First-principles data

Calculations on Cs2MnSnTe4 [Fddd] with r2SCAN+rVV10 yield a cell volume of 2625 Å³ and a number of atoms in the cell of 64. Calculations on Ba2SrWO6 [I4/m] with DFT-PBEsol yield a unit-cell volume (20 atoms) of 311.0 Å³.